When ordered Ga₀.₇₅Al₀.₂₅Sb (space group P4̄3m) is calculated with HSE06, on the structure from r2SCAN+rVV10, the ion-clamped dielectric constant from the HSE06 hybrid functional is 12.65.

When manganese titanate-I is calculated with HSE06, on the structure from r2SCAN+U, the ion-clamped dielectric constant from the HSE06 hybrid functional is 5.06.